{"compound": "(10-14) Zr2InN surface", "space_group": "R-3m", "system": "Zr-terminated, with InN beneath", "method": "DFT-r2SCAN", "direction-averaged surface stress (tensile positive) [N/m]": 2.5}
{"compound": "Zr2S", "space_group": "Pnnm", "system": "(010) surface, ending in S (out of ZrS) over half a plane of Zr, Zr (out of ZrS), S, Zr, Zr2S, Zr, Zr, Zr2S, Zr, S, ZrS, 2 Zr, ZrS and S", "method": "DFT-r2SCAN", "direction-averaged surface stress (tensile positive) [N/m]": 1.1}
{"compound": "(1 0 0) β-TiCu3 surface", "system": "TiCu3-terminated, with TiCu3 beneath", "method": "DFT-r2SCAN", "direction-averaged surface stress (tensile positive) [N/m]": 2.0}
{"compound": "(1 1 0) PuPt surface", "space_group": "Cmcm", "system": "Pt-terminated, with Pu beneath", "method": "DFT-r2SCAN", "direction-averaged surface stress (tensile positive) [N/m]": 0.8}
{"compound": "(0 0 1) MnCo4Ga5 surface", "space_group": "P4/mmm", "system": "terminated by half a layer of Mn, with Ga beneath", "method": "DFT-r2SCAN", "direction-averaged surface stress (tensile positive) [N/m]": 1.9}
{"compound": "Zn2SnO4", "space_group": "Cmmm", "system": "(111) surface, ending in 2 O over Zn", "method": "DFT-r2SCAN", "direction-averaged surface stress (tensile positive) [N/m]": 2.9}
{"compound": "(0 1 -1) C36H34N2NiO6 surface", "space_group": "P-1", "system": "H-terminated, with H (out of C2OH), H, CH, H, H (out of CH2), C2H (out of C3H2), C (out of CN), N (out of CN), CH (out of C3H2), CH (out of CH2), H, C, C2O (out of C2OH) and 3 H beneath", "method": "r2SCAN+rVV10", "direction-averaged surface stress (tensile positive) [N/m]": 0.0}
{"compound": "Ba2IrO6", "space_group": "P63mc", "system": "(10-10) surface, ending in half a plane of Ba over O", "method": "DFT-r2SCAN", "direction-averaged surface stress (tensile positive) [N/m]": -0.2}
{"compound": "(0 1 1) Ba3Au4In4 surface", "space_group": "Immm", "system": "Ba-terminated, with In and Au beneath", "method": "DFT-r2SCAN", "direction-averaged surface stress (tensile positive) [N/m]": 0.8}
{"compound": "(1 0 0) dibarium silicide surface", "space_group": "Pnma", "system": "Ba-terminated, with Ba and 2 Si beneath", "method": "DFT-r2SCAN", "remark": "The ionisation energy lies outside the usual range, so it may be wrong", "direction-averaged surface stress (tensile positive) [N/m]": 1.2}
{"compound": "(1 0 3) PdPt2 surface", "space_group": "I4/mmm", "system": "PdPt2-terminated, with PdPt2 beneath", "method": "DFT-r2SCAN", "direction-averaged surface stress (tensile positive) [N/m]": 3.8}
{"compound": "(0 1 0) orthorhombic barium disilicide surface", "system": "Si-terminated, with Ba2Si2 beneath", "method": "DFT-r2SCAN", "direction-averaged surface stress (tensile positive) [N/m]": 0.1}
{"compound": "(1 1 0) AgTe3 surface", "space_group": "Im-3m", "system": "terminated by half a layer of Te, with AgTe beneath", "method": "r2SCAN+rVV10", "direction-averaged surface stress (tensile positive) [N/m]": 0.8}
{"compound": "(1 1 0) Y3GaN surface", "space_group": "Pm-3m", "system": "terminated by half a layer of Y, with YGaN beneath", "method": "DFT-r2SCAN", "direction-averaged surface stress (tensile positive) [N/m]": 2.1}
{"compound": "(1 0 0) face-centered cubic gold surface", "system": "Au-terminated, with Au beneath", "method": "DFT-r2SCAN", "direction-averaged surface stress (tensile positive) [N/m]": 2.4}
{"compound": "(1 1 0) LaPtO3 surface", "space_group": "Pbcm", "system": "terminated by 2 O, with La beneath", "method": "DFT-r2SCAN", "direction-averaged surface stress (tensile positive) [N/m]": 0.0}